Computed values

When FrBiSe₂ in R3̄m is calculated with r2SCAN+rVV10, the mean electron effective mass is 0.21 m_e.

When NaCu₃TiSe₄ in P4̄3m is calculated with r²SCAN, the mean electron effective mass is 1.70 m_e.

We ran r²SCAN on CaPb₂MoO₆ in C2/m and found that its mean electron effective mass is 0.85 m_e.

We ran vdW-DF2 on Cs₂AuCl in R3̄m and found that its mean electron effective mass is 0.43 m_e.

We ran rev-vdW-DF2 on CaMgTe₂Mo₂O₁₂ in P4̄ and found that its mean electron effective mass is 1.63 m_e.

We ran r²SCAN on In3Al4As6Sb in Imm2 (on the lattice of Ga3Al4As6Sb) and found that its mean electron effective mass is 0.19 m_e.

We ran PBEsol on Ba2CdN2 in I4/mmm and found that its mean electron effective mass is 0.93 m_e.

When C₁₀H₁₄ClN₃O₂ in Cc is calculated with r2SCAN+rVV10, the mean electron effective mass is 6.20 m_e.

When LuMnO3 in P63cm is calculated with r2SCAN+U, the mean electron effective mass is 1.10 m_e.

We ran r²SCAN on BaLaAuS₂Se in Cmcm and found that its mean electron effective mass is 0.88 m_e.

When Rb₂KPu₃O₁₂ in R3̄m is calculated with r²SCAN, the mean electron effective mass is 2.30 m_e.

We ran r²SCAN on TlPuO₄ in P2₁/c and found that its mean electron effective mass is 4.50 m_e.

When BaSnS₃ in Cmcm is calculated with r2SCAN+rVV10, the mean electron effective mass is 0.22 m_e.

We ran HSE06 on Sr₂ScSbO₆ in R3̄ and found that its mean electron effective mass is 0.61 m_e.

We ran r2SCAN+rVV10 on dicesium sulfide in P6₃/mmc and found that its mean electron effective mass is 0.46 m_e.

When Sr₂Ir(OH)₈ in P2₁/c is calculated with r²SCAN, the mean electron effective mass is 12.00 m_e.

When BaMgSe2 in P63/mmc is calculated with SCAN, the mean electron effective mass is 0.65 m_e.

We ran r2SCAN+rVV10 on Ba₃Sr₂Sb₃ in P6₃/mcm and found that its mean electron effective mass is 0.36 m_e.

When Cs2NiAuBr6 in I4/mmm is calculated with r2SCAN+U+rVV10, the mean electron effective mass is 1.70 m_e.

We ran r2SCAN+rVV10 on Rb2PbZn2Se4 in C2/m and found that its mean electron effective mass is 0.48 m_e.

We ran PBEsol on Na₂LiCu₃C₆ in R32 and found that its mean electron effective mass is 0.40 m_e.

When C₂H₈IN in C2/m is calculated with LDA, the mean electron effective mass is 0.79 m_e.

We ran r2SCAN+rVV10 on Y₂PbAt₂ in R3̄m and found that its mean electron effective mass is 0.41 m_e.

We ran PBEsol on MgBi4O8 in P-1 and found that its mean electron effective mass is 0.59 m_e.